First-principles data

HSE gives triclinic C<sub>22</sub>H<sub>12</sub>F<sub>8</sub>N<sub>6</sub>NiO<sub>2</sub> (P-1) a computed band gap of 2.9 eV.

r²SCAN predicts that Sc3AlC3 (Pmma) has an elastic constant (C11) of 162 GPa, an elastic constant (C12) of 44.9 GPa, an elastic constant (C13) of 63.4 GPa, an elastic constant (C22) of 204 GPa, an elastic constant (C23) of 57.7 GPa and an elastic constant (C33) of 235 GPa.

r²SCAN predicts that tetragonal Pd<sub>5</sub>GaBi (P4/mmm) has a unscreened plasma energy of free electrons of 3.62 eV, a least unscreened plasma energy over polarisations of 3.29 eV, a plasmonic quality −ε1/ε2 at 633 nm of 0.49, a sunlight absorbed by an opaque piece of 35 %, a daylight through a 10 nm film of 20 % and a width of hyperbolic range of 0.00 eV.

r²SCAN predicts that monoclinic Mn<sub>16</sub>GeC<sub>4</sub> (C2/m) has a net magnetic moment of 0.0 μB per atom.

r²SCAN predicts that tetragonal Sr<sub>2</sub>Zn<sub>3</sub>Ga<sub>4</sub>Ge (P-4m2) has an interband ε2 (0.5 eV) of 76, an interband ε2 (0.75 eV) of 40, an interband ε2 (1 eV) of 23, an interband ε2 (1.25 eV) of 16, an interband ε2 (1.5 eV) of 21 and an interband ε2 (2 eV) of 20.

r²SCAN predicts that Ta2Nb3Au (P4/mmm) has a shear modulus of 44.3 GPa, a Young's modulus of 123 GPa, a Poisson ratio of 0.39, a density of 12.9 g/cm³, a hydrostatic bulk modulus of 191 GPa and a universal anisotropy index of 0.12.

r²SCAN+rVV10 with HSE06 band edges gives B<sub>Si</sub> in orthorhombic SiS<sub>2</sub> (growth conditions most conducive to defect formation) (remark: further charges may be stable) a formation energy with Fermi level in mid gap of 0.71 eV.

r²SCAN gives monoclinic InGa<sub>3</sub>O<sub>6</sub> (C2/c) a formation energy of -2.0 eV per atom.

r²SCAN gives monoclinic Ag<sub>2</sub>HgSiSe<sub>2</sub>S<sub>2</sub> (C2) a density of 5.80 g/cm³, an energy above competing phases of 37 meV/atom and a cohesive energy of 3.09 eV/atom.

r²SCAN with HSE06 band edges gives Y<sub>Sr</sub> in PbFCl-type SrClF (remark: further charges may be stable) a unpaired electrons (charge +1) of 0.00 and a unpaired electrons (charge 0) of 1.

r²SCAN+rVV10 gives a film of face-centered cubic aluminum(100) on tetragonal thallium indium diselenide (100), fit 4 (remark: this method failed a lab check: work of separation) a work of separation of 0.470 J/m².

TM predicts that Pd3In7 (Im-3m) (+1.2% uniaxial strain along [001]) (remark: doubtful) has a density of states within about 0.4 eV of the Fermi level of 0.294 states/eV per atom.